Calculated properties

Ni2Al3 (I4/mmm)
functional: DFT-LDA
DOS within ~0.4 eV of E_F: 0.280 states/eV per atom

FeCo4Pd3 (I4/mmm)
functional: PBEsol+SOC
magnetization M: 1.3 μB/atom

Cd2GeSiN4 (I-4), on the lattice of Zn2GeSiN4
functional: DFT-LDA
computed lowest direct bandgap: 2.763 eV

Rb2ZnNp3O12 (C2/m), Mössbauer signal from 237Np nuclei
functional: r2SCAN meta-GGA
site-averaged isomer shift δ_IS (rel. to NpAl2): -74 mm/s

Fe2CoPt6 (Fmmm)
functional: r2SCAN meta-GGA
E_f: -0.3 eV atom⁻¹

KTaO3/K0.5Na0.5NbO3 heterojunction, (001) orientation, at the in-plane lattice constant of SrSnO3
functional: a dielectric-dependent hybrid + spin-orbit coupling
E_v(KTaO3) - E_v(K0.5Na0.5NbO3): -0.228 eV
computed band gap E_g of KTaO3: 3.658 eV
computed band gap E_g of K0.5Na0.5NbO3: 2.858 eV

Zn3FeInO6 (R3m)
functional: r2SCAN+U and HSE06
longitudinal e_max: 0.40 C m⁻²
max. longitudinal piezo coefficient d: 2.4 pC/N
highest shear-mode piezoelectric charge coefficient: 3.6 pC/N
hydrostatic d coefficient magnitude: 0.6 pC/N
largest longitudinal open-circuit electric field per unit uniaxial stress: 21.8 mV m/N
highest electromechanical coupling constant K² (thickness mode): 0.6 %

ordered Ge0.3125Si0.6875 (P1), As replacing Ge, 1a site at x = 0.0, y = 0.87, z = 0.37, growth conditions giving the lowest defect formation energy
functional: r2SCAN with HSE06 band edges
remark: further charges may be stable
defect formation energy ΔH_D,q (q = +1, E_F = E_V): -0.07 eV
defect formation energy ΔH_D,q (q = 0, E_F = E_V): 0.98 eV

cinnabar-type HgSe (P3221), at 2 GPa
functional: HSE06 hybrid DFT
computed lowest direct bandgap: 1.274 eV
lab value: HgSe (F-43m) at ambient pressure: band gap 0.0 eV (zero-gap material)

Sr2PtAg2 (Cmcm)
functional: r2SCAN meta-GGA
computed energy gap: 0.0 eV

CoSbSe (P213)
functional: r2SCAN meta-GGA
B_0: 110 GPa

YNi2Zn (P63/mmc)
functional: r2SCAN meta-GGA
cell volume per atom: 16 Å3/atom

Sr2TiO4(001) [I4/mmm] deposited on Cu3VSe4(100) [P-43m]
functional: r2SCAN+rVV10
closest atomic contact across the interface: 1.82 angstrom

SrCr4Se8 (R-3m)
functional: r2SCAN+rVV10
magnetization M: 0.8 μB/atom

ordered In0.25Ga0.75Te(0001) surface (R3m)
functional: r2SCAN+rVV10
surface energy σ: 0.1 J m-2

ordered Cd0.5Zn0.5Te (P-4m2), N replacing Te, optimal growth conditions for forming the defect
functional: r2SCAN+rVV10 with HSE06 band edges
midgap formation energy: 2.20 eV